Computed values

Electrons in Sr3Al3NbSi2O14 (P321) was studied in r2SCAN with spin–orbit coupling (remark: The electrons are so heavy that they may hop rather than move in bands, which the calculation assumes), where its Seebeck coefficient at 600 K (doping 1e+18 per cm³) equals -804 μV/K, its Seebeck coefficient at 600 K (doping 1e+19 per cm³) equals -606 μV/K, its Seebeck coefficient at 600 K (doping 1e+20 per cm³) equals -407 μV/K and its Seebeck coefficient at 600 K (doping 1e+21 per cm³) equals -202 μV/K.